Calculated properties

formula	symmetry	theory	result
La5Ag3	P4/mmm, tetragonal	r²SCAN	unit cell volume 245.0 Å³; number of atoms in the cell 8
WMoN2	P3m1, trigonal	SevenNet-0 (machine-learned potential)	unit cell volume 47.98 Å³; number of formula units Z 1
MgSO3	R-3, rhombohedral	r²SCAN	unit cell volume (hexagonal axes) 1063 Å³; number of formula units Z 18
MgRuCoSi	F-43m	GGA-PBEsol	unit cell volume (Z = 4) 195.1 Å³
Sr2Sb2O2Se3	C2/m, monoclinic	r²SCAN	unit cell volume (Z = 2) 431.6 Å³
Sr2MnTiO5	Ima2	r²SCAN+U	unit cell volume (Z = 4) 493.9 Å³
PtNi3Ge2Si2	Pm, monoclinic	r²SCAN	unit cell volume (8 atoms) 107.4 Å³
fluorite-type SrCl2	Fm-3m	optB88-vdW	unit cell volume (Z = 4) 343.3 Å³